Calculated properties

Calculations on GdO<sub>4</sub>Rb<sub>5</sub> (space group Pmmn) with r2SCAN+rVV10 yield a closest Gd–O contact distance of 2.18 Å and a closest Rb–O contact distance of 2.78 Å. Calculations on the cubic BaZrO<sub>3</sub>(100)/tetragonal WSi<sub>2</sub>(101) interface with r2SCAN+rVV10 (remark: this method missed its lab check) yield an out-of-plane optical permittivity ε<sub>∞</sub>,⊥ of the film of 4.52. With r²SCAN, we obtain for Ba2Mg3In5 (space group P-4m2) a hyperbolic window width of 0.00 eV and an average interband ε₂ between 800 and 2500 nm of 28. With r2SCAN+rVV10 with HSE06 band edges, we obtain for cubic LiGa(100) on cubic SiC<sub>2</sub>N<sub>4</sub>(100) (remark: this method failed a lab check: a barrier's change between two metals on one substrate) an n-type SBH of 1.77 eV and a p-type SBH of 3.79 eV. With r²SCAN, we obtain for CoRh (space group P-6m2) (remark: metallic, and in good metals electrons carry most of the heat) a K/μ of 2.15, a speed of longitudinal sound waves of 6.07 km/s, a v<sub>t</sub> of 3.25 km/s, an average sound speed v<sub>avg</sub> of 3.63 km/s, a θ<sub>D</sub> of 465 K and an amorphous limit of the lattice thermal conductivity of 1.3 W/(m K). With r²SCAN, we obtain for the (011) face of Ge<sub>4</sub>Ir<sub>3</sub>Ni (space group Pm) (non-spin-polarized) an E<sub>surf</sub> of 1.4 J/m2. With r²SCAN, we obtain for a random alloy of Sr<sub>0.25</sub>Ca<sub>0.75</sub>Ta<sub>2</sub>O<sub>6</sub> (space group Pnma) a formation energy of -3.3 eV per atom. With r²SCAN, we obtain for the (10-11) face of FeMn<sub>3</sub>Si<sub>4</sub> (space group R3) (MnSi termination above MnSi and Mn) an E<sub>vac</sub> − E<sub>F</sub> of 4.4 eV. Calculations on K2HgSiTe4 (space group I-42m) with r2SCAN+rVV10 yield a ρ of 5.22 g cm⁻³, an energy above the convex hull of competing phases of -21 meV per atom and a cohesion energy of 2.83 eV per atom. Calculations on amorphous B<sub>0.46</sub>N<sub>0.46</sub>H<sub>0.08</sub> (2.595 g/cc) with r2SCAN+rVV10 (remark: a learned potential made the glass; this method failed its lab check; its conductivities tend to be low) yield a harmonic (Allen-Feldman) thermal conductivity at 100 K of 0.442 W/(m K), a harmonic (Allen-Feldman) thermal conductivity at 150 K of 0.794 W/(m K), a harmonic (Allen-Feldman) thermal conductivity at 200 K of 1.15 W/(m K), a harmonic (Allen-Feldman) thermal conductivity at 250 K of 1.46 W/(m K), a harmonic (Allen-Feldman) thermal conductivity at 400 K of 2.15 W/(m K) and a harmonic (Allen-Feldman) thermal conductivity at 500 K of 2.43 W/(m K). With PBEsol+D3(BJ), we obtain for CuLaMgP<sub>2</sub> (space group P3m1) (-1.6% (11-20) biaxial strain) a mean atomic volume of 19 Å³/atom. With r²SCAN, we obtain for P<sub>2</sub>Ru<sub>2</sub>Tb (space group I4/mmm) a Re(ε) at 633 nm of 5.0 and an imaginary part of the dielectric constant at a wavelength of 633 nm of 14.